- ordered AgInTe0.5S1.5 (C2), temperature: 300, mass of: Ag, mass: 300.0: Boltzmann equation in the hybrid HSE06, with Ag's mass set to 300 κC/(κP + κC) at room temperature (phonon BTE, HSE06, mass substitution on one element) 9.22 %, proportion of heat-carrying phonon scattering due to 4-phonon interactions at room temperature (Peierls-Boltzmann equation, HSE06 hybrid functional, one element assigned a different mass) 23.5 %, 50% heat accumulation mean free path Λ50 at room temperature from the Boltzmann transport equation (HSE06, mass substitution on one element) 47.4 nm, lattice thermal conductivity along the a axis at room temperature from the Boltzmann transport equation using HSE06, with the mass of one element altered 0.77 W/(m K), lattice thermal conductivity along the b axis at room temperature from the Boltzmann transport equation in HSE06 with the atomic mass of one element changed 0.63 W/(m K), c-axis lattice thermal conductivity κl at room temperature from Boltzmann transport with the HSE06 hybrid functional and a modified mass for one element 0.78 W/(m K)